DFT results

According to DFT-HSE06, ordered Cd₀.₄Zn₀.₆S₀.₂Se₀.₈ (space group R3m) (-4.5% biaxial strain parallel to (112̄0)) has an out-of-plane strain normal to (112̄0) of 4.317 %.
At the DFT-r2SCAN level, Ga₂In₃BSb₆ (space group P3m1) (-2% biaxial strain parallel to (112̄0)) shows an out-of-plane strain normal to (112̄0) of 1.571 %.